Calculated properties

Compound	Space group	Case	Method	Remark	Result
PuZn2	Fd-3m	-	PBEsol+SOC	-	average DOS within approximately ±0.2 eV of the Fermi level 1.736 states/eV per atom; largest single-site spin moment (m_max) 4.757 μ_B; highest atom-resolved orbital moment mL in absolute value 2.096 μ_B
FeNi5Ir2	Pbam	-	DFT-r2SCAN	-	N(EF) 0.91 per eV per atom
ZrTa2	Fd-3m	Ta_Zr^{×} defect, 24-atom cell, Zr-rich growth conditions	DFT (LDA)	doubtful: it includes the strain energy of another functional's geometry	formation energy E_f 0.4 eV
ordered Sr3As0.5P0.5Sb	Pmm2	-	DFT-r2SCAN	-	computed electronic band gap 1.2 eV
CdZn2S3	I-4m2	+2.25% isotropic strain within the (001) plane	DFT-r2SCAN	-	hole effective mass mh* harmonically averaged over directions 0.404 mₑ; strain energy per atom 4.651 meV/atom; average of the two in-plane principal stresses (tension taken as positive) 1.575 GPa
NaPb2BiSe4	P2/m	-	r2SCAN+rVV10 shifted to the HSE06 gap	-	computed optical absorption onset relative to Eg 0.50 eV; direct optical absorption onset E_onset at 10 μm⁻¹ 1.48 eV; absorption coefficient at 589 nm from direct transitions 46 per μm; ideal solar cell efficiency η (thickness L = 0.5 μm, direct absorption) 10.2 %
In0.625Al0.375P/Zn0.375Cd0.625S on Ge(110)	-	-	HSE06 with spin–orbit coupling	this method failed a lab check: barrier for electrons	conduction band step from the first layer to the second layer -0.551 eV
Pb2Ac2O7	Fd-3m	-	r2SCAN with spin–orbit coupling	-	SOC-corrected r2SCAN band gap 1.09 eV